[HSE06+D3] ordered W₀.₅Mo₀.₅TeSe in P6̄m2: calculated minimum direct band gap = 1.35 eV, calculated band-gap energy (incl. SOC) = 0.99 eV, theoretical density = 9.20 g/cm3, ΔE vs. competing phases = 29 meV per atom
[r2SCANh] Na2CdSnS4 in C2: calculated minimum direct band gap = 3.08 eV